Computed values

tetragonal AgGa<sub>5</sub>S<sub>8</sub> in No. 111 | HSE06 | calculated minimum vertical gap between the valence and conduction bands 2.58 eV | density ρ 3.82 g/cm³ | decomposition energy (negative if stable) 5 meV atom⁻¹
AlInP<sub>2</sub>(112) [P-4m2] [zincblende (110)] on AlGaN<sub>2</sub>(100) [Pmc2<sub>1</sub>] [wurtzite (11-20)] | r2SCAN+rVV10 | ideal work of separation (W<sub>sep</sub>) 1.50 J/m² | shortest interatomic distance across the interface 1.81 Å | interface dipole potential 0.45 eV
tetragonal Pt<sub>5</sub>Zn<sub>4</sub>Ga in No. 123 | r2SCAN | calculated band-gap energy 0.00 eV
monoclinic CsCeCuI<sub>6</sub> in No. 5 | r2SCAN+rVV10 | 5p orbital population per Cs atom (occupied states) 6.0 | barycentre of the filled part of the Cs 5p band referenced to the valence band edge E<sub>v</sub> -7.92 eV | 5d orbital population per Ce atom (occupied states) 2.1 | 4f orbital population per Ce atom (occupied states) 1.1 | barycentre of the filled part of the Ce 4f band referenced to the valence band edge E<sub>v</sub> -0.88 eV | 3d orbital population per Cu atom (occupied states) 9.8
hexagonal ReB<sub>4</sub> in No. 194 | r2SCAN0 | formation energy from the elements -0.23 eV per atom
Ba2Ag2S2Se in C2/m, +1.5% biaxial strain in the (001) plane | r2SCAN | wavenumber of the lowest-lying optical phonon at the Brillouin zone centre (negative if imaginary) 52.09 1/cm
BaScPt2Ga2 in P-3m1 | r2SCAN | formation energy from the elements -1.03 eV per atom
La2Zn4InGa3 in P-4m2 | r2SCAN | average partial charge on lanthanum by Bader partitioning 1.46 e | average partial charge on zinc by Bader partitioning -0.30 e | average partial charge on indium by Bader partitioning -0.19 e | average partial charge on gallium by Bader partitioning -0.51 e